DFT results

crystal  space group  method  remark  result
Ti3AlC2  P63/mmc  GGA-PBE  -  volume of the conventional unit cell (Z = 2) 153.2 Å³
ZnFeCrO4  Imma  r²SCAN+U  -  volume of the conventional unit cell (28 atoms) 295.1 Å³
Cu3Si  I4/mmm  GGA-PBEsol  -  volume of the conventional unit cell 91.99 Å³; number of formula units Z 2
CdZn2O3  I-4m2  GGA-PBEsol  -  volume of the conventional unit cell (Z = 2) 156.7 Å³; volume per atom 13.06 Å³
RhCo3Ni2Cu6  I4/mmm  HSE  doubtful  volume of the conventional unit cell 296.0 Å³; number of atoms in the cell 24; volume per atom 12.33 Å³
HfZrTa2Ge2  I4mm  HSE12s  -  volume of the conventional unit cell (12 atoms) 221.0 Å³
FeBe3  Pm-3m  r²SCAN  -  volume of the conventional unit cell (4 atoms) 34.12 Å³
CeCdCl6  C2/m  r²SCAN+rVV10  -  volume of the conventional unit cell 441.4 Å³; number of formula units Z 2
MgZnO2  C2/m  r²SCAN  -  volume of the conventional unit cell 152.2 Å³; number of formula units Z 4
Zr3Ti3Zn2Si  P-62m  r²SCAN+SOC  -  volume of the conventional unit cell (Z = 1) 163.2 Å³; volume per atom 18.14 Å³
Ca2LaNaSe4  Cmmm  HSE  -  volume of the conventional unit cell (Z = 2) 437.1 Å³
EuCdGeS4  Ama2  r²SCAN+D3  -  volume of the conventional unit cell 656.9 Å³; number of atoms in the cell 28; volume per atom 23.46 Å³
YAcF6  Pmn2_1  r²SCAN+rVV10  -  volume of the conventional unit cell 217.4 Å³; number of atoms in the cell 16; volume per atom 13.59 Å³
Ta2SiGe  Pmmm  rev-vdW-DF2  -  volume of the conventional unit cell (4 atoms) 65.52 Å³
Sn3Ge5  R3m  r²SCAN  -  volume of the conventional unit cell (hexagonal axes) 658.4 Å³; number of formula units Z 3
Cs2Hf3Ge3TeO16  Cm  r²SCANh  -  volume of the conventional unit cell 1098 Å³; number of formula units Z 2
PtIrNi2Si2  P3m1  GGA-PBE  -  volume of the conventional unit cell 79.56 Å³; number of formula units Z 1; volume per atom 13.26 Å³
CdAlAsS  R3m  SevenNet-0 (machine-learned potential)  -  volume of the conventional unit cell (hexagonal axes) 292.2 Å³; number of formula units Z 3; volume per atom 24.35 Å³
LiZnBN2  I-4m2  r²SCAN+rVV10  -  volume of the conventional unit cell 119.3 Å³; number of atoms in the cell 10; volume per atom 11.93 Å³
Cs2NaLaBr2Cl4  I4/mmm  LDA  -  volume of the conventional unit cell 637.5 Å³; number of formula units Z 2
L12 TiCo3  Pm-3m  GGA-PBEsol  -  volume of the conventional unit cell 44.65 Å³; number of atoms in the cell 4
Ti2PtSiGe  Pmc2_1  GGA-PBEsol  -  volume of the conventional unit cell 149.6 Å³; number of atoms in the cell 10; volume per atom 14.96 Å³
NbC  P6_3/mmc  GGA-PBE  -  volume of the conventional unit cell 52.82 Å³; number of atoms in the cell 4
Sc3Ag2Zn  P4/mmm  GGA-PBEsol  -  volume of the conventional unit cell 113.3 Å³; number of atoms in the cell 6